First-principles data

V₃TlS₅ (space group C2/m, #12) was studied in r2SCAN meta-GGA, where its E_f equals -1.11 eV/atom.
Within PET-MAD-S 1.6 (machine-learned potential), AlCdZnRh₄Ti (space group P4/mmm, #123) (periodic 3/3 multilayer) is found to have an E_f of -0.72 eV/atom.
Within HSE06+D3, HgSb₂ (space group R3̄m, #166) is found to have an E_f of 0.13 eV/atom.
NbEu₃N₄ (space group Fmm2, #42) was studied in r2SCAN meta-GGA, where its E_f equals -1.34 eV/atom.
MgBa (space group Pm3̄m, #221) was studied in r2SCAN meta-GGA, where its E_f equals -0.05 eV/atom.
Within r2SCAN+U, NiO₂ (space group I4₁/amd, #141) is found to have an E_f of -0.45 eV/atom.
Nb4Mo2Co7 (space group R3m) was studied in BEEF-vdW (remark: doubtful: it includes the strain energy of another functional's geometry), where its E_f equals -0.08 eV/atom.
Within PET-MAD-S 1.6 (machine-learned potential), AuZn (space group Pmma) (remark: doubtful) is found to have an E_f of -0.22 eV/atom. Experimentally, AuZn (Pm-3m) has a formation enthalpy of -46.1 kJ/mol (298 K).
Within r2SCAN+rVV10, In₃SbSe₂ (space group I4/mmm, #139) is found to have an E_f of -0.44 eV/atom.
MgCaF₄ (space group Cmc2₁, #36) was studied in r2SCAN meta-GGA, where its E_f equals -3.98 eV/atom.
Within r2SCAN meta-GGA, ordered USe₀.₅S₀.₅ (space group R3̄m, #166) is found to have an E_f of -1.60 eV/atom.
Within LAK, Pb₂Nb₂O₁₅Se₄ (space group C2/c, #15) is found to have an E_f of -1.66 eV/atom.